DFT results

Q: What does r2SCAN+rVV10 give for KTmBr$_4$ (C2/c) (remark: 4f moments left out)?
A: The total magnetic moment per formula unit is 0.00 μB.

Task: estimate the DFT-PBEsol result for ZrFeNi$_2$Pd$_2$ (Imm2) (remark: another spin order may be lower).
Answer: net moment per formula unit 3.58 μB

Q: What does MS-PBEl give for V$_6$AlGa (P$\bar{4}$m2) (remark: another spin order may be lower)?
A: The net magnetic moment per f.u. is 2.48 Bohr magnetons.

Q: What does r2SCAN+rVV10 give for BiAlRuTe$_5$ (P$\bar{3}$m1) (remark: the magnetic order is undecided)?
A: The total magnetic moment is 0.05 μB/formula unit.

Task: estimate the DFT-r2SCAN result for elpasolite Cs2NaLaF6.
Answer: net moment 0.00 μB/formula unit

Q: What does r2SCAN+rVV10 give for Sc$_3$RhO$_6$ (R3)?
A: The magnetic moment per formula unit is 0.00 μB.

Task: estimate the r2SCANh result for NaLi2AuO2 (Pnnm).
Answer: magnetic moment per formula unit 0.00 μB

Q: What does DFT-r2SCAN give for Y$_2$CoRhGa$_4$ (Amm2)?
A: The net magnetic moment per f.u. is 0.00 Bohr magnetons.